Simulation summary

With a learned potential, quasi-harmonic to first order, at constant pressure, on a structure that the potential relaxed and DFT didn't, we obtain for Zr5Tl3Sb [No. 193] a heat capacity at constant pressure at 300 K by a learned potential of 221.4 J/(mol K).
Calculations on ZrIrSb [No. 216] with PET-OMAD, quasi-harmonic to first order, at constant pressure (on a structure that the potential relaxed and DFT didn't) yield a heat capacity at constant pressure at 300 K by a learned potential of 72.3 J/(mol K).
With PET-OMAD, quasi-harmonic to first order, at constant pressure, on a structure that the potential relaxed and DFT didn't, we obtain for SrCdSbH [No. 129] a heat capacity at constant pressure at 300 K by a learned potential of 87.2 J/(mol K).
With PET-OMAD, quasi-harmonic to first order, at constant pressure (on a structure that the potential relaxed and DFT didn't), we obtain for LiSrP [No. 194] a heat capacity at constant pressure at 300 K by a learned potential of 68.1 J/(mol K).
With a learned potential, quasi-harmonic to first order, at constant pressure, on a structure that the potential relaxed and DFT didn't, we obtain for Sc4Hf3Os5 [P4/mmm] a heat capacity at constant pressure at 300 K by a learned potential of 283 J/(mol K).
With a learned potential, quasi-harmonic to first order, at constant pressure, on a structure that the potential relaxed and DFT didn't, we obtain for LiMoF4 [No. 65] a heat capacity at constant pressure at 300 K by a learned potential of 126.0 J/(mol K).
With a learned potential, quasi-harmonic to first order, at constant pressure, on a structure that the potential relaxed and DFT didn't, we obtain for Cr2AlC MAX phase [P63/mmc] a heat capacity at constant pressure at 300 K by a learned potential of 77.6 J/(mol K). Measurements on it find a heat capacity of 84 J/(mol K) (ceramic, 298 K).
Calculations on YCoB4 [No. 55] with a learned potential, quasi-harmonic to first order, at constant pressure, on a structure that the potential relaxed and DFT didn't yield a heat capacity at constant pressure at 300 K by a learned potential of 99.0 J/(mol K).